DFT results

| Crystal | Functional | Remark | Result |
|---|---|---|---|
| amorphous W64Ta24Cu12 | DFT-r2SCAN | a learned potential made the glass; this method failed its lab check | combined electronic and vibrational thermal conductivity at 100 K 2.14 W m-1 K-1; combined electronic and vibrational thermal conductivity at 150 K 3.03 W m-1 K-1; combined electronic and vibrational thermal conductivity at 200 K 3.89 W m-1 K-1; combined electronic and vibrational thermal conductivity at 250 K 4.73 W m-1 K-1; combined electronic and vibrational thermal conductivity at 400 K 7.26 W m-1 K-1; combined electronic and vibrational thermal conductivity at 500 K 8.97 W m-1 K-1 |
| amorphous Ta66N34 | DFT-r2SCAN | a learned potential made the glass; some cells are partly ordered; this method failed its lab check | combined electronic and vibrational thermal conductivity at 100 K 1.40 W m-1 K-1; combined electronic and vibrational thermal conductivity at 150 K 1.95 W m-1 K-1; combined electronic and vibrational thermal conductivity at 200 K 2.48 W m-1 K-1; combined electronic and vibrational thermal conductivity at 250 K 3.01 W m-1 K-1; combined electronic and vibrational thermal conductivity at 400 K 4.61 W m-1 K-1; combined electronic and vibrational thermal conductivity at 500 K 5.71 W m-1 K-1 |
| amorphous Ta62B26N6Nb6 | DFT-r2SCAN | a learned potential made the glass; this method failed its lab check | combined electronic and vibrational thermal conductivity at 100 K 1.64 W m-1 K-1; combined electronic and vibrational thermal conductivity at 150 K 2.32 W m-1 K-1; combined electronic and vibrational thermal conductivity at 200 K 2.99 W m-1 K-1; combined electronic and vibrational thermal conductivity at 250 K 3.65 W m-1 K-1; combined electronic and vibrational thermal conductivity at 400 K 5.65 W m-1 K-1; combined electronic and vibrational thermal conductivity at 500 K 6.99 W m-1 K-1 |
| glassy Ni–W–B (50 at.% Ni, 33 at.% W and 17 at.% B) | DFT-r2SCAN | a learned potential made the glass; this method failed its lab check | combined electronic and vibrational thermal conductivity at 600 K 10.2 W m-1 K-1 |